Simulation summary

Task: estimate the r²SCAN+D3(BJ) result for Tl2Ga2Se3Te (space group R3m) (+1.6% biaxial strain in the (0001) plane).
Answer: E_strain 3.656 meV atom⁻¹ and average in-plane normal stress (+ tensile, − compressive) 1.226 GPa

Task: estimate the PET-MAD-S 1.6 (machine-learned potential) result for monoclinic hafnium oxide (shear strain of +4.5% between the [010] and [001] directions).
Answer: E_strain 7.153 meV atom⁻¹ and shear stress 4.401 GPa

Task: estimate the LDA result for CdMgSTe (space group No. 25) ((100) biaxial strain, ε = -0.75%).
Answer: E_strain 0.800 meV atom⁻¹ and average in-plane normal stress (+ tensile, − compressive) -0.605 GPa

Task: estimate the MACE-MPA-0 (machine-learned potential) result for Zr4N3 (space group R3m) (-0.8% biaxial strain in the (0001) plane).
Answer: E_strain 2.029 meV atom⁻¹ and average in-plane normal stress (+ tensile, − compressive) -2.901 GPa

Task: estimate the MACE-MPA-0 (machine-learned potential) result for Pd4RhZn5 (space group No. 123) (under uniaxial strain of +3% in the [001] direction, other dimensions fixed).
Answer: E_strain 5.453 meV atom⁻¹ and σ_uniaxial (tensile > 0) 3.885 GPa

Task: estimate the r2SCAN result for CaCs2I4 (space group No. 139) ((001) biaxial strain, ε = -0.8%).
Answer: E_strain 0.607 meV atom⁻¹ and average in-plane normal stress (+ tensile, − compressive) -0.239 GPa

Q: What does PET-OMat-S (machine-learned potential) give for HgSe7TeZn7 (space group No. 156) (-2% [0001] uniaxial strain)?
A: The E_strain is 2.700 meV atom⁻¹ and the σ_uniaxial (tensile > 0) is -1.729 GPa.

Task: estimate the PBEsol result for InAl2P2Sb (space group Cm) (-1.2% uniaxial strain along [100]).
Answer: E_strain 1.236 meV atom⁻¹ and σ_uniaxial (tensile > 0) -1.327 GPa

Q: What does CHGNet 0.3.0 (machine-learned potential) give for Cu2In (space group No. 63) (+1.5% equibiaxial strain in (001), other strain components zero)?
A: The E_strain is 2.246 meV atom⁻¹ and the average in-plane normal stress (+ tensile, − compressive) is 1.474 GPa.

Task: estimate the GFN1-xTB (tight binding) result for Al4NP3 (space group No. 38) (+1.5% equibiaxial strain in (001), other strain components zero).
Answer: E_strain 4.319 meV atom⁻¹ and average in-plane normal stress (+ tensile, − compressive) 2.294 GPa

Q: What does LDA give for CdZn2Te3 (space group Cc) (-0.75% biaxial strain in the (001) plane)?
A: The E_strain is 0.985 meV atom⁻¹ and the average in-plane normal stress (+ tensile, − compressive) is -0.725 GPa.

Q: What does PET-OMat-S (machine-learned potential) give for orthorhombic beryllium silicon nitride ((001) biaxial strain, ε = +0.8%)?
A: The E_strain is 1.976 meV atom⁻¹ and the average in-plane normal stress (+ tensile, − compressive) is 4.583 GPa.

Task: estimate the PBEsol result for Ag2CuNiO4 (space group No. 10) (+1% equibiaxial strain in (001), other strain components zero) (remark: doubtful).
Answer: E_strain 1.731 meV atom⁻¹ and average in-plane normal stress (+ tensile, − compressive) 2.863 GPa

Q: What does SevenNet-l3i5 (machine-learned potential) give for wurtzite-stannite CZTS (+2.4% equibiaxial strain in (010), other strain components zero)?
A: The E_strain is 10.40 meV atom⁻¹ and the average in-plane normal stress (+ tensile, − compressive) is 3.236 GPa.

Task: estimate the PBEsol result for rock-salt SnTe (space group Fm-3m) (+1% uniaxial strain along [110]).
Answer: E_strain 0.461 meV atom⁻¹ and σ_uniaxial (tensile > 0) 0.554 GPa

Q: What does PET-OMat-S (machine-learned potential) give for CuGaSnSe4 (space group I-4) (+2% biaxial strain in the (001) plane)?
A: The E_strain is 2.672 meV atom⁻¹ and the average in-plane normal stress (+ tensile, − compressive) is 0.815 GPa.